| compound | symmetry | case | method | dopant acceptor level above the VBM [eV] | deepest defect level measured from the nearest band edge [eV] |
|---|---|---|---|---|---|
| tetragonal BeMgTe₂ | I4̄2d | lithium replacing beryllium (Li(Be)) | r²SCAN, against HSE06's band edges | 0.45 | 0.45 |